Calculated properties

r2SCAN+D3(BJ) gives MgSn3O4 [C2/m] (remark: doubtful) an electron effective mass of 0.68 m_e.